- Pt2Ge5 in C2/c: r2SCAN meta-GGA energy above hull (E_hull) 113 meV/atom, atomization energy per atom 4.57 eV per atom, density of states at the Fermi level 0.22 per eV per atom, Sommerfeld constant without mass enhancement 3.64 mJ/(mol K²), crystal density 10.06 g/cm³, E_form (SOC) -0.170 eV per atom